We ran DFT (LDA) on N2P3Sc4Ta (space group Imm2, #44) (remark: doubtful: it includes the strain energy of another functional's geometry) and found that its energy of mixing from Sc4TaN5 and Sc4TaP5 in the Immm structure is 262.0 meV/atom.